Simulation summary

When barium fluosilicate (BaSiF6) (space group Fm-3m, no. 225) is calculated with SevenNet-0 (machine-learned potential), the cell volume V is 651.0 Å³ and the number of atoms in the cell is 32.
When Zn3WN4 (space group Pmn21, no. 31) is calculated with r2SCAN+rVV10, the volume of the unit cell is 193.1 Å³ and the number of formula units Z is 2.
When WAu5ZnPd (space group Fmm2) is calculated with GGA-PBEsol, the volume of the conventional unit cell is 515.8 Å³ and the number of atoms in the cell is 32.
When WMo3S6Se2 (space group Pm, no. 6) is calculated with PBE+D3(BJ), the cell volume V is 214.9 Å³ and the number of formula units Z is 1.
We ran rev-vdW-DF2 on Nb4Te7Se (space group Cm, no. 8) and found that its unit cell volume (24 atoms) is 630.7 Å³ and its volume per atom is 26.28 Å³.
We ran r2SCAN+U on Fe(SeO3)F (space group P21/c, no. 14) and found that its cell volume (Z = 4) is 310.3 Å³ and its volume per atom is 12.93 Å³.
We ran GGA-PBEsol on HfTiSO (space group P3m1, no. 156) and found that its volume of the unit cell (Z = 1) is 51.92 Å³ and its volume per atom is 12.98 Å³.
When IrSb2O5 (space group Pc) is calculated with r2SCAN+rVV10, the volume of the conventional unit cell (80 atoms) is 983.2 Å³.
We ran r2SCAN+SOC on CdMgSe2 (space group Pmc21) and found that its cell volume is 220.3 Å³ and its number of atoms in the cell is 8.
When Magnéli phase purple tungsten oxide is calculated with HSE12, the cell volume is 870.3 Å³ and the number of formula units Z is 1.
We ran BLYP on cubic germanium(II) telluride and found that its cell volume is 238.0 Å³ and its number of atoms in the cell is 8.
When SbCl5·H2O (space group P1, no. 1) is calculated with optB86b-vdW, the cell volume V (Z = 1) is 200.2 Å³ and the volume per atom is 22.25 Å³.
We ran r²SCAN on HfTi7Ta4Fe4 (space group C2/m, no. 12) and found that its unit-cell volume (32 atoms) is 506.6 Å³.
We ran r2SCAN+U+rVV10 on Mn2Ge3O8 (space group P63/mmc, no. 194) and found that its unit-cell volume is 280.0 Å³ and its number of formula units Z is 2.
When Li2RhInO4 (space group P-3m1) is calculated with r²SCAN, the unit cell volume is 101.7 Å³ and the number of formula units Z is 1.
When SbVO4 (space group I-4m2) is calculated with PET-OMat-S (machine-learned potential) (remark: not the ground state), the cell volume is 155.1 Å³ and the number of formula units Z is 2.